Computed values

Ir4Ru (space group I4/m) was studied in HSE06, where its unit-cell volume equals 138.2 Å³, its number of atoms in the cell equals 10 and its volume per atom equals 13.82 Å³.
Within rSCAN, GaB3P4 (space group P-43m) is found to have a volume of the unit cell (Z = 1) of 108.8 Å³.
YZn2Al (space group Cmcm) was studied in r²SCAN, where its unit-cell volume (16 atoms) equals 296.0 Å³ and its volume per atom equals 18.50 Å³.
Within PBEsol, Mg2Cd4Se3Te3 (space group P3m1) is found to have a unit cell volume (Z = 1) of 365.4 Å³.
TaHf2NbSi4 (space group Pmmm) was studied in PBE, where its cell volume V equals 133.3 Å³ and its number of formula units Z equals 1.
Within r²SCAN, ZrNbC (space group P-3m1) is found to have a unit cell volume of 187.3 Å³, a number of atoms in the cell of 12 and a volume per atom of 15.61 Å³.
NaNbO3 (space group P4mm) was studied in vdW-DF-cx, where its cell volume V equals 62.42 Å³, its number of atoms in the cell equals 5 and its volume per atom equals 12.48 Å³.
SrB4O7 (space group Pmn2_1) was studied in HSE06, where its unit-cell volume (24 atoms) equals 200.9 Å³.
Y2CN2O2 (space group P-3m1) was studied in PBEsol, where its unit-cell volume equals 95.62 Å³ and its number of atoms in the cell equals 7.
Within r²SCAN, Hf3TaC4 (space group I4/mmm) is found to have a cell volume V (Z = 2) of 193.3 Å³.
Li4CaP2 (space group R-3m) was studied in r2SCANh, where its cell volume (hexagonal axes) equals 347.8 Å³, its number of atoms in the cell equals 21 and its volume per atom equals 16.56 Å³.
Within RPBE, elpasolite Cs2LiLaCl6 is found to have a volume of the unit cell of 1386 Å³, a number of formula units Z of 4 and a volume per atom of 34.66 Å³.
Within LDA, ZrTe2 (space group P-3m1) is found to have a unit cell volume (3 atoms) of 85.61 Å³.
Tl2Rb2TeSe (space group C2/c) was studied in PBEsol, where its volume of the conventional unit cell equals 973.2 Å³ and its number of formula units Z equals 4.
RbKNa2Se2 (space group P4mm) was studied in PBEsol+D3(BJ)-ATM, where its cell volume V equals 166.1 Å³ and its number of atoms in the cell equals 6.
Lu2Zn17 (space group R-3m) was studied in PET-OMAD-S (machine-learned potential), where its cell volume (hexagonal axes) equals 852.8 Å³ and its number of formula units Z equals 3.
AgScS2 (space group R3m) was studied in PBE, where its volume of the conventional unit cell (hexagonal axes) equals 253.5 Å³ and its number of atoms in the cell equals 12.
Ca2AgInSe4 (space group I-42m) was studied in N12, where its conventional cell volume (16 atoms) equals 495.4 Å³.
Within r²SCAN, CeThOs4B4 (space group F222) is found to have a unit cell volume of 602.8 Å³ and a number of formula units Z of 4.
Ag2CoSnS4 (space group I-4) was studied in HSE06, where its unit cell volume equals 369.2 Å³ and its number of atoms in the cell equals 16.
HfRhNiSn (space group F-43m) was studied in r2SCAN-L, where its cell volume (Z = 4) equals 260.2 Å³ and its volume per atom equals 16.26 Å³.
AgNiP (space group P-6m2) was studied in LDA, where its volume of the unit cell (Z = 1) equals 41.61 Å³.
Within RPBE, C15 ZrV2 is found to have a unit-cell volume of 407.0 Å³ and a number of formula units Z of 8.
Nb3CS2 (space group P-3m1) was studied in PBEsol, where its unit cell volume (Z = 2) equals 167.9 Å³.
Y2CoIn (space group Cmcm) was studied in r²SCAN, where its cell volume equals 380.7 Å³ and its number of formula units Z equals 4.
IrNi6CuAg4 (space group Imm2) was studied in r²SCAN (remark: doubtful), where its unit cell volume equals 315.7 Å³ and its number of formula units Z equals 2.
ScAsO4 (space group I-4) was studied in SevenNet-l3i5+D3(BJ) (machine-learned potential), where its unit cell volume equals 269.2 Å³, its number of atoms in the cell equals 12 and its volume per atom equals 22.43 Å³.
CaPbLuTaO6 (space group P2_1) was studied in r²SCAN, where its unit cell volume (Z = 2) equals 268.4 Å³.
PtInAl (space group Cmce) was studied in r²SCAN, where its unit cell volume (24 atoms) equals 456.5 Å³.
Within PET-OMAD-S (machine-learned potential), SnGe3Te4 (space group C2/m) is found to have a unit cell volume of 429.7 Å³ and a number of formula units Z of 2.
Within HSE06, RbGaSe2 (space group I4/mcm) is found to have a unit cell volume (16 atoms) of 463.4 Å³ and a volume per atom of 28.96 Å³.
YAgAl (space group C2/m) was studied in r²SCAN, where its cell volume (Z = 4) equals 258.4 Å³.